[perturbation theory (r2SCAN)] tetragonal AuAlGeTe4 (I-4, #82), temperature: 600, bands: hse06, carriers: holes, doping: 19: optical dielectric constant (AMSET input) = 12.6
[perturbation theory (r2SCAN)] CaHgCd2Se4 (I-42m): optical dielectric constant (AMSET input) = 6.1